intermetallic AuGa in Pnma
functional: r2SCAN
Au root mean square displacement (1D RMSD) at 298 K: 0.105 Å
Ga root mean square displacement (1D RMSD) at 298 K: 0.106 Å

Am2Ge2O7 in Fd-3m
functional: r2SCAN
Am root mean square displacement (1D RMSD) at 298 K: 0.064 Å
Ge root mean square displacement (1D RMSD) at 298 K: 0.054 Å
O root mean square displacement (1D RMSD) at 298 K: 0.069 Å

dysprosium aluminum carbide (Dy3AlC) in Pm-3m
functional: r2SCAN
Dy root mean square displacement (1D RMSD) at 298 K: 0.092 Å
Al root mean square displacement (1D RMSD) at 298 K: 0.096 Å
C root mean square displacement (1D RMSD) at 298 K: 0.074 Å

cubic spinel Zn2GeO4 in Fd-3m
functional: r2SCAN
Zn root mean square displacement (1D RMSD) at 298 K: 0.076 Å
Ge root mean square displacement (1D RMSD) at 298 K: 0.059 Å
O root mean square displacement (1D RMSD) at 298 K: 0.073 Å

strontium hafnium sulfide (Sr2HfS4) in Pbam
functional: r2SCAN+rVV10
Sr root mean square displacement (1D RMSD) at 298 K: 0.098 Å
Hf root mean square displacement (1D RMSD) at 298 K: 0.102 Å
S root mean square displacement (1D RMSD) at 298 K: 0.089 Å

calcium tin telluride (CaSn4Te5) in Immm
functional: r2SCAN+rVV10
Ca root mean square displacement (1D RMSD) at 298 K: 0.112 Å
Sn root mean square displacement (1D RMSD) at 298 K: 0.135 Å
Te root mean square displacement (1D RMSD) at 298 K: 0.104 Å

LaYZn2As2O2 in P4mm
functional: r2SCAN
La root mean square displacement (1D RMSD) at 298 K: 0.078 Å
Y root mean square displacement (1D RMSD) at 298 K: 0.081 Å
Zn root mean square displacement (1D RMSD) at 298 K: 0.108 Å
As root mean square displacement (1D RMSD) at 298 K: 0.093 Å
O root mean square displacement (1D RMSD) at 298 K: 0.084 Å

titanium indium nitride (Ti3InN) in Pm-3m
functional: r2SCAN
Ti root mean square displacement (1D RMSD) at 298 K: 0.079 Å
In root mean square displacement (1D RMSD) at 298 K: 0.072 Å
N root mean square displacement (1D RMSD) at 298 K: 0.078 Å

magnesium molybdenum nitride (Mg3MoN4) in Pmn2_1
functional: r2SCAN
Mg root mean square displacement (1D RMSD) at 298 K: 0.078 Å
Mo root mean square displacement (1D RMSD) at 298 K: 0.058 Å
N root mean square displacement (1D RMSD) at 298 K: 0.075 Å

gadolinium hafnium oxide (Gd2HfO5) in C2/c
functional: r2SCAN
Gd root mean square displacement (1D RMSD) at 298 K: 0.077 Å
Hf root mean square displacement (1D RMSD) at 298 K: 0.067 Å
O root mean square displacement (1D RMSD) at 298 K: 0.097 Å

Ca3TeSe2 in P-3m1
functional: r2SCAN+rVV10
Ca root mean square displacement (1D RMSD) at 298 K: 0.098 Å
Te root mean square displacement (1D RMSD) at 298 K: 0.093 Å
Se root mean square displacement (1D RMSD) at 298 K: 0.092 Å

Sr6P3N in R-3
functional: r2SCAN+rVV10
Sr root mean square displacement (1D RMSD) at 298 K: 0.118 Å
P root mean square displacement (1D RMSD) at 298 K: 0.119 Å
N root mean square displacement (1D RMSD) at 298 K: 0.113 Å

Ca4P6N12S in I-43m
functional: r2SCAN
Ca root mean square displacement (1D RMSD) at 298 K: 0.092 Å
P root mean square displacement (1D RMSD) at 298 K: 0.059 Å
N root mean square displacement (1D RMSD) at 298 K: 0.085 Å
S root mean square displacement (1D RMSD) at 298 K: 0.099 Å

titanium copper germanide (TiCuGe) in Pnma
functional: r2SCAN
Ti root mean square displacement (1D RMSD) at 298 K: 0.074 Å
Cu root mean square displacement (1D RMSD) at 298 K: 0.085 Å
Ge root mean square displacement (1D RMSD) at 298 K: 0.074 Å

iron titanium oxide (FeTiO3) in P1
functional: r2SCAN+U
Fe root mean square displacement (1D RMSD) at 298 K: 0.074 Å
Ti root mean square displacement (1D RMSD) at 298 K: 0.066 Å
O root mean square displacement (1D RMSD) at 298 K: 0.076 Å

BiSbS3 in Pnma
functional: r2SCAN+rVV10
Bi root mean square displacement (1D RMSD) at 298 K: 0.133 Å
Sb root mean square displacement (1D RMSD) at 298 K: 0.133 Å
S root mean square displacement (1D RMSD) at 298 K: 0.131 Å